Computed values

Ba3Au (space group Cmcm), (110) surface, 12.6 Å film by HSE06 → work function 2.4 eV
Cu9Sn4Sr (110) surface (space group I4/mcm), terminated by a half layer of Sr, with Sn beneath by r²SCAN → work function 3.4 eV
AlLa (001) surface (space group Cmcm) by r²SCAN → work function 3.4 eV
Cu2FeGdNi2 (221) surface (space group Cmmm) by r²SCAN → work function 3.9 eV
AuCu4Er (110) surface (space group F-43m), terminated by 2 Cu, with ErCu2Au beneath by r²SCAN → work function 4.3 eV
NbRe2Ta (110) surface (space group Fm-3m) by PBEsol → work function 4.8 eV
Mn3Ga4 (space group R-3m), (10-11) surface, 3.5 Å film by HISS → work function 4.1 eV
MgNSc2 (10-12) surface (space group P63/mmc) by r²SCAN → work function 3.4 eV